First-principles data

Compound; Symmetry; Case; Method; Remark; Hole effective mass (harmonic mean over directions) [m0]
SrNb2O6; P-31m; -1.6% biaxial strain in the (0001) plane; PBEsol; doubtful: two programs disagree under PBEsol; 3.746
Be3ZnS3Se; R3m; -; LDA; -; 0.420